First-principles data

- LiSrNpO5 (lithium strontium neptunium oxide) (C2/c): r2SCAN + spin-orbit coupling electronic band gap at the r2SCAN+SOC level 0.99 eV
- C14H11LiO4 (P-1): r2SCAN + spin-orbit coupling electronic band gap at the r2SCAN+SOC level 3.70 eV
- C14H10N4O6Zn (P-1): r2SCAN + spin-orbit coupling electronic band gap at the r2SCAN+SOC level 2.75 eV
- La2CuGaS5 (lanthanum copper gallium sulfide) (Cmc2_1): r2SCAN + spin-orbit coupling electronic band gap at the r2SCAN+SOC level 1.23 eV